1. ZrGe₂O₆ in P3̄1m: r2SCAN+rVV10 cell volume V 93.78 Å³, number of formula units Z 1
2. SiGeC2 in P4/mmm: GGA-PBE conventional cell volume 38.00 Å³, number of formula units Z 1
3. InBaCl in R3̄m: r2SCAN+rVV10 unit-cell volume (hexagonal axes, Z = 6) 611.8 Å³, volume per atom 33.99 Å³
4. Sb₂Se₃ in P2₁/m: r2SCAN+rVV10 (remark: doubtful: it relaxed to a cell whose proportions differ from the given one's by over 8%) unit cell volume (10 atoms) 282.6 Å³
5. He₂NiFeF₆ in P4/mmm: r2SCAN+U conventional cell volume (10 atoms) 110.1 Å³
6. CuLi₂SbS₄ in I4̄: r²SCAN unit cell volume (16 atoms) 334.7 Å³
7. ZnMnSe₂ in Cm: GGA-PBEsol volume of the conventional unit cell 182.9 Å³, number of atoms in the cell 8
8. W3Mo in R-3m: r²SCAN volume of the conventional unit cell (hexagonal axes) 188.6 Å³, number of formula units Z 3
9. ThSrBaO₄ in Cmc2₁: r²SCAN unit-cell volume 515.8 Å³, number of formula units Z 4
10. Al₂Ag₃Co₃ in Fmmm: GGA-PBEsol unit-cell volume 429.8 Å³, number of atoms in the cell 32
11. Co₂La₄Sr in P1̄: r²SCAN conventional cell volume 240.7 Å³, number of atoms in the cell 7
12. Zn₄YCa₃ in P4/mmm: r²SCAN unit cell volume (Z = 1) 191.4 Å³, volume per atom 23.92 Å³
13. NbAgCo3Ni in R3m: r²SCAN (remark: doubtful) conventional cell volume (hexagonal axes) 229.6 Å³, number of formula units Z 3
14. NiPd₂PtSi₄ in Pm: GGA-PBEsol unit cell volume (8 atoms) 111.9 Å³, volume per atom 13.98 Å³
15. Zn₂SeTe in Cm: PET-OMat-S (machine-learned potential) cell volume 212.8 Å³, number of formula units Z 2
16. delafossite CuAlO2 in R-3m: MACE-MPA-0+D3(BJ) (machine-learned potential) unit cell volume (hexagonal axes, Z = 3) 120.8 Å³
17. A15 SnNb₃ in Pm3̄n: GGA-PBEsol unit-cell volume (Z = 2) 145.1 Å³
18. Al₂Pd₉Fe in P4/mmm: r²SCAN unit cell volume (12 atoms) 173.5 Å³, volume per atom 14.46 Å³
19. ilmenite SnCdO₃: r2SCAN+D3(BJ)-ATM unit cell volume (hexagonal axes, Z = 6) 387.4 Å³
20. Li2NiFe2O5 in I4/mmm: r2SCAN+rVV10 unit cell volume (20 atoms) 175.0 Å³
21. NiLaGe₂ in Cmcm: GGA-PBEsol unit cell volume (Z = 4) 300.5 Å³
22. Cu₃Pt in P4/nmm: MEAM (force field) cell volume 101.9 Å³, number of atoms in the cell 8
23. Ru₃Mn in P6₃/mmc: r²SCAN unit-cell volume 107.8 Å³, number of formula units Z 2, volume per atom 13.47 Å³
24. Mo₂P₃ in P6₃/mmc: r²SCAN cell volume V 155.8 Å³, number of formula units Z 2, volume per atom 15.58 Å³
25. Ca2MgPt2In3 in Cm: r²SCAN volume of the conventional unit cell (Z = 2) 361.4 Å³, volume per atom 22.59 Å³
26. NiPdHf₂Si₂ in R3m: DFT-LDA cell volume V (hexagonal axes) 296.7 Å³, number of formula units Z 3
27. WNbS₃Te in P3m1: DFT-LDA cell volume V 115.3 Å³, number of atoms in the cell 6
28. Ga₂AlIn₅P₃Sb₅ in Pm: r²SCAN conventional cell volume 466.4 Å³, number of formula units Z 1
29. C₆H₁₆Cl₂N₁₂O in Cmc2₁: r2SCAN+rVV10 unit cell volume (148 atoms) 1368 Å³
30. In4GaP4As in I-4m2: GFN1-xTB (tight binding) volume of the conventional unit cell 515.5 Å³, number of formula units Z 2
31. Ca₃N₂ in Ia3̄: r²SCAN volume of the unit cell 1482 Å³, number of atoms in the cell 80
32. Al₅N₂As₃ in R3m: r²SCAN volume of the unit cell (hexagonal axes, 30 atoms) 522.3 Å³, volume per atom 17.41 Å³